Simulation summary

When Zr3S4Se2 [C2/m] is calculated with MACE-MPA-0+D3(BJ) (machine-learned potential), the volume of the conventional unit cell (18 atoms) is 411.0 Å³.
We ran r2SCAN+rVV10 on KCaAsO4·8H2O [Amm2] and found that its cell volume is 575.4 Å³ and its number of atoms in the cell is 62.
When In2TiFCl4 [P4/mmm] is calculated with SevenNet-l3i5 (machine-learned potential), the unit cell volume (Z = 1) is 222.8 Å³.
When NaAg2AlBr6 [Fm-3m] is calculated with HSE06, the volume of the unit cell is 1160 Å³ and the number of atoms in the cell is 40.
When PdScF6 [P-1] is calculated with r2SCAN, the conventional cell volume (Z = 1) is 108.2 Å³.
We ran vdW-DF-cx on PtRh [R-3m] and found that its conventional cell volume (hexagonal axes) is 86.60 Å³, its number of formula units Z is 3 and its volume per atom is 14.43 Å³.
When Ba2Mo2CO5 [P4/mmm] is calculated with MACE-MPA-0 (machine-learned potential), the unit cell volume (10 atoms) is 143.8 Å³.
We ran r2SCAN+rVV10 on Li2YNpTe4 [P2/m] and found that its cell volume V is 233.4 Å³ and its number of formula units Z is 1.
We ran r2SCAN on BaSiP2O8 [C2/m] and found that its cell volume V (24 atoms) is 300.0 Å³ and its volume per atom is 12.50 Å³.
We ran r2SCAN on ordered Hf0.75Zr0.25O2 [Cmmm] and found that its conventional cell volume is 260.0 Å³ and its number of atoms in the cell is 24.
We ran LAK on K2ZnH4 [I4/mmm] and found that its unit cell volume (14 atoms) is 202.2 Å³.
We ran r2SCAN on CaRuIrGe2 [I-4m2] and found that its volume of the conventional unit cell (10 atoms) is 179.9 Å³.